compound, space group, theory, remark, result
Sc11Nb3O24 (scandium niobium oxide), "P1, #1", r²SCAN, signs depend on the cell's orientation, piezo coefficient d21 -0.2 pC/N; piezo coefficient d22 0.9 pC/N; piezo coefficient d23 1.5 pC/N; piezo coefficient d24 0.1 pC/N; piezo coefficient d25 -2.2 pC/N; piezo coefficient d26 -1.8 pC/N
BeCd2Zn5Te8 (beryllium cadmium zinc telluride), "R3m, #160", GGA-PBEsol, -, frequency of the lowest Γ-point optical mode (negative values denote imaginary frequencies) 18.48 cm⁻¹
ordered Mg0.5Hg0.5O, "C2/c, #15", HLE17, -, electron effective mass m* 0.48 m₀
La2CoGa10, I4/mmm, r²SCAN, -, DOS at the Fermi level 0.28 per eV per atom